DFT results

| Formula | Space group | Method | Remark | Result |
|---|---|---|---|---|
| scheelite-type NaTcO4 | I41/a | r2SCAN+rVV10 | - | unit cell volume 316.1 Å³; number of formula units Z 4 |
| SnTiS3Te | P3m1 | r2SCAN+rVV10 | - | unit cell volume 139.7 Å³; number of atoms in the cell 6; volume per atom 23.29 Å³ |
| TiCl2Br2 | P2/c | rev-vdW-DF2 | - | unit cell volume 270.2 Å³; number of formula units Z 2; volume per atom 27.02 Å³ |
| Ca2Sc4Bi3O2 | I4/mmm | DFT (r2SCAN) | - | unit cell volume (22 atoms) 488.6 Å³ |
| copper zinc tin sulphide (Cu2ZnSnS4) | I-42m | r2SCANh | - | unit cell volume (Z = 2) 316.8 Å³ |
| Y2Te2S | R-3m | DFT (LDA) | - | unit cell volume (hexagonal axes, 15 atoms) 419.8 Å³ |
| Nb3TaCN3 | P3m1 | SevenNet-0 (machine-learned potential) | - | unit cell volume (8 atoms) 109.3 Å³ |
| Sc4Cr2O9 | P-3c1 | DFT (r2SCAN) | - | unit cell volume 330.3 Å³; number of atoms in the cell 30; volume per atom 11.01 Å³ |
| MgAu2F8 | C2/m | r2SCAN+rVV10 | - | unit cell volume 295.2 Å³; number of atoms in the cell 22 |
| PbAu2P2 | Cmcm | DFT (r2SCAN) | - | unit cell volume 423.7 Å³; number of formula units Z 4; volume per atom 21.18 Å³ |
| AuPtSr2N | P4/mmm | DFT (r2SCAN) | - | unit cell volume (Z = 1) 111.4 Å³ |
| K2PdTe2 | Immm | r2SCAN+rVV10 | - | unit cell volume (Z = 2) 319.0 Å³ |
| CuNiPt2O6 | Cmmm | r2SCAN+U | - | unit cell volume 210.8 Å³; number of atoms in the cell 20 |
| AlAuO2 | Pna21 | hybrid DFT (HSE06) | - | unit cell volume (Z = 4) 222.7 Å³; volume per atom 13.92 Å³ |
| FeSrOSe | P63mc | r2SCAN+rVV10 | - | unit cell volume (8 atoms) 161.4 Å³ |
| Hf2N2O | Cm | MACE-MPA-0+D3(BJ) (machine-learned potential) | - | unit cell volume 350.4 Å³; number of formula units Z 6; volume per atom 11.68 Å³ |
| SnSi2CGe2 | P3m1 | SevenNet-l3i5 (machine-learned potential) | - | unit cell volume (12 atoms) 235.7 Å³ |
| Os2MgCeB8 | Amm2 | DFT (r2SCAN) | - | unit cell volume 241.7 Å³; number of atoms in the cell 24; volume per atom 10.07 Å³ |
| MnU | Fd-3m | DFT (PBEsol) | - | unit cell volume (16 atoms) 241.4 Å³ |
| ZnCdHg4S2Se4 | Cm | PET-MAD-S 1.6+D3(BJ) (machine-learned potential) | - | unit cell volume (Z = 2) 638.2 Å³ |
| PbGe11 | P3m1 | DFT (PBE) | - | unit cell volume (Z = 1) 303.8 Å³; volume per atom 25.32 Å³ |
| AlFeBi2O6 | R3 | MACE-MPA-0 (machine-learned potential) | - | unit cell volume (hexagonal axes, 30 atoms) 370.7 Å³ |
| Bi3AlIn2 | P3m1 | DFT (LDA) | - | unit cell volume (6 atoms) 207.7 Å³ |
| CuMgPCl | Pmm2 | DFT (LDA) | - | unit cell volume 82.25 Å³; number of formula units Z 1 |
| Cu6AgNi | Pmm2 | hybrid DFT (HSE06) | - | unit cell volume (8 atoms) 100.6 Å³; volume per atom 12.57 Å³ |
| C9H12N8 | P-1 | r2SCAN+rVV10 | - | unit cell volume (Z = 2) 517.9 Å³ |
| SiGeAs2O | P21 | DFT (PBEsol) | - | unit cell volume (Z = 2) 203.3 Å³; volume per atom 20.33 Å³ |
| TiTaHfO6 | Imm2 | DFT (PBE) | - | unit cell volume 186.9 Å³; number of atoms in the cell 18; volume per atom 10.38 Å³ |
| AuAsS | Cm | HSE06+D3(BJ) | doubtful | unit cell volume 233.7 Å³; number of formula units Z 4 |
| antifluorite dimagnesium silicide | - | vdW-DF3-opt2 | - | unit cell volume 254.5 Å³; number of atoms in the cell 12 |
| Ni4Mo | R-3m | MACE-MPA-0 (machine-learned potential) | - | unit cell volume (hexagonal axes, 15 atoms) 179.9 Å³ |
| AgPdBF6 | P1 | DFT (r2SCAN) | - | unit cell volume (9 atoms) 125.1 Å³ |